First-principles data

Crystal & Space group & Case & Method & Remark & Result \\
\hline
SeO$_{2}$ & P4$_{2}$/mbc, no. 135 & - & revPBE & - & calculated electronic band gap 3.4 eV \\
MgCr2Sb2(PO4)4 & P-1 & - & r2SCAN+U & - & energy above the convex hull 123 meV atom⁻¹; ρ$_{calc}$ 3.66 g/cm3; formation energy with SOC -2.253 eV per atom \\
Mg$_{2}$Ni$_{4}$C & I4$_{1}$/amd, no. 141 & - & r2SCAN & - & bulk resistivity times mean free path along the axis where the product is largest 47.4 ×10⁻¹⁶ Ω m² \\
ErIrGe$_{2}$ & Immm, no. 71 & - & r2SCAN & - & B$_{0}$ 138 GPa \\
Bi2Mo3O12 & P21/c & C on O's site, site 4e at 0.38 0.21 0.43 & r2SCAN with HSE06 band edges & - & luminescence band width at room temperature for capture of a hole by the defect with charge -2 0.57 eV \\
Fe$_{2}$Ga$_{2}$Te$_{5}$ & P$\bar{3}$m1, no. 164 & - & LDA & not the ground state; doubtful & E$_{form}$ 0.0 eV per atom \\
In$_{3}$P$_{2}$As & Pmn2$_{1}$, no. 31 & - & PBEsol & without LO-TO splitting & ω$_{max}$(Γ) 329 cm⁻¹ \\
Sc$_{5}$Ir$_{4}$Pd & P4/mmm, no. 123 & - & r2SCAN & - & interband contribution to ε$_{2}$ at 3 eV 7.2; interband contribution to ε$_{2}$ at 5 eV 18 \\
Er2Pd6Be & Fm-3m & - & r2SCAN & - & E$_{form}$ -1.0 eV per atom \\
SrFeSbO$_{5}$ & C2/c, no. 15 & - & r2SCAN & - & site magnetic moment (max.) 3.68 Bohr magnetons; J$_{s}$ 0.00 T; lowest energy among non-FM spin configurations, referenced to FM -28 meV per magnetic atom \\
CoIn$_{2}$ & P$\bar{1}$, no. 2 & (1 1 $\bar{1}$) surface, top layer In, then Co & r2SCAN & - & surface energy γ 0.8 J m⁻² \\
Ag$_{3}$ScSb$_{3}$Se$_{8}$ & R$\bar{3}$m, no. 166 & - & r2SCAN & - & L* 76; CIELAB red-green coordinate a* 0.00; color parameter b* -5; metric chroma C*$_{ab}$ 5 \\
YCu$_{2}$Zn$_{5}$ & Immm, no. 71 & - & r2SCAN & - & rigidity modulus 29.9 GPa; modulus of elasticity 81.2 GPa; Poisson coefficient 0.36; ρ$_{calc}$ 7.12 g/cm3; hydrostatic bulk modulus 93.4 GPa; universal anisotropy 1.7 \\
KSCN & Pbcm & (201) surface & r2SCAN+rVV10 & - & surface energy γ 0.3 J m⁻² \\
La$_{3}$Ni$_{4}$ & Immm, no. 71 & - & r2SCAN & - & density of states at the Fermi energy 0.82 per eV per atom \\
Pt$_{2}$Bi$_{3}$ & R$\bar{3}$c, no. 167 & - & r2SCAN+rVV10 & - & free-carrier plasma energy without interband screening 4.02 eV; minimum Drude plasma frequency over polarization directions 3.92 eV; lowest plasmon energy 11.12 eV; plasmonic FOM (−Re ε/Im ε) at 633 nm 0.46; solar absorptivity of the opaque material 33 %; T$_{lum}$ (film thickness 10 nm) 20 % \\
Bi2CeTl3S6 & C2/m, #12 & - & r2SCAN+rVV10 & - & calculated electronic band gap 0.2 eV \\
Y$_{5}$Tl$_{3}$ & P6$_{3}$/mcm, no. 193 & - & r2SCAN & - & interband contribution to ε$_{2}$ at 3 eV 7.7; interband contribution to ε$_{2}$ at 5 eV 9.7 \\
CsGaSe3 & P21/c & As on Se's site, site 4e at 0.05 0.68 0.86 & r2SCAN+rVV10 with HSE06 band edges & - & (+/0) level relative to the valence band maximum 0.74 eV; (+/0) level's depth below the conduction band minimum 1.99 eV; (0/-) level relative to the valence band maximum 0.90 eV; (0/-) level's depth below the conduction band minimum 1.83 eV \\
cubic Laves phase ZrCr$_{2}$ & - & (1 1 1) surface, no spin & PBEsol & - & work function Φ 3.0 eV \\
Sr$_{2}$MnNbO$_{6}$ & I4/m, no. 87 & (1 0 1) surface, top layer O, then Mn & r2SCAN & - & work function Φ 5.5 eV \\
CdZnSeS & R3m, no. 160 & - & r2SCAN & - & κ$_{L}$ along a at room temperature (BTE, r2SCAN) 5.44 W m⁻¹ K⁻¹; lattice thermal conductivity along the b axis at room temperature (BTE, r2SCAN) 5.44 W m⁻¹ K⁻¹; κ$_{L}$ along c at room temperature (r2SCAN-BTE) 5.88 W m⁻¹ K⁻¹; phonon mean free path at 50% cumulative lattice thermal conductivity at room temperature (BTE, r2SCAN) 118.4 nm; κ$_{L}$ (avg., isotopically pure, 300 K, r2SCAN-BTE) 5.68 W m⁻¹ K⁻¹; four-phonon contribution to the total scattering rate of heat-carrying phonons at room temperature (BTE, r2SCAN) 22.3 % \\
Ti3Pt4Sb4 & I-42m & - & HSE06 & - & ε$_{inf}$ 16.5; real part of the refractive index 4.06; optical birefringence 0.096; below-bandgap Fresnel reflectance 0.366; clamped-ion polarisability 46.9 Å³ per formula unit \\
La$_{2}$CoPtO$_{6}$ & R$\bar{3}$, no. 148 & - & r2SCAN+U & - & average La Bader charge 2.16 e; average Co Bader charge 1.43 e; average Pt Bader charge 1.52 e; average O Bader charge -1.21 e \\
LiAgAl2Sn2Se8 & Imm2 & - & r2SCAN & - & calculated E$_{g}$^dir 0.458 eV \\
C$_{20}$H$_{18}$I$_{2}$N$_{2}$O$_{6}$Pd & P$\bar{1}$, no. 2 & - & r2SCAN+rVV10 & - & average QTAIM atomic volume of N 17.6 Å³; average QTAIM atomic volume of H 5.8 Å³; average QTAIM atomic volume of Pd 20.7 Å³; average QTAIM atomic volume of C 9.6 Å³; average QTAIM atomic volume of O 15.3 Å³; average QTAIM atomic volume of I 52.8 Å³ \\
C$_{6}$H$_{9}$IS$_{3}$ & P$\bar{1}$, no. 2 & - & r2SCAN+rVV10 & - & average QTAIM atomic volume of C 11.4 Å³; average QTAIM atomic volume of H 6.3 Å³; average QTAIM atomic volume of S 25.3 Å³; average QTAIM atomic volume of I 52.8 Å³ \\
BiInS3 & P21/m & - & r2SCAN+rVV10 & - & hole effective mass along b 0.74 m₀; hole effective mass m$_{h}$* at 7° from [001] 0.91 m₀; effective hole mass along a direction tilted 7° from the normal to the b–c plane 2.7 m₀ \\
Sn$_{3}$(P$_{2}$O$_{7}$)$_{2}$ & P2$_{1}$/c, no. 14 & - & r2SCAN & without LO-TO splitting & ω$_{max}$(Γ) 1183 cm⁻¹ \\
glassy As$_{5}$Sb$_{25}$Te$_{45}$Se$_{25}$ (at.%) & - & - & r2SCAN+rVV10 & a learned potential made the glass & specific heat capacity in the harmonic approximation at 500 K 0.222 J/g·K; specific heat capacity in the harmonic approximation at 600 K 0.222 J/g·K \\
Sr$_{2}$CaCu$_{2}$ & P4/mbm, no. 127 & - & r2SCAN & - & N_4d(E$_{F}$) of Sr in states/(eV·Sr atom) 0.61; N_3d(E$_{F}$) of Ca in states/(eV·Ca atom) 0.63; N_3d(E$_{F}$) of Cu in states/(eV·Cu atom) 0.052 \\
Pt4Se7Te & P3m1 & As substituting for Se (site 1 of 7), 1 in 21 & PET-OMat-S (machine-learned potential) & doubtful: it includes the strain energy of another functional's geometry & substitution energy 0.3 eV \\